Task: estimate the r²SCAN result for Sc2O (scandium oxide) (space group I41/amd).
Answer: energy liberated by reaction with solid Al 1.40 eV per Al atom and first-stage gravimetric Al uptake capacity 14.6 %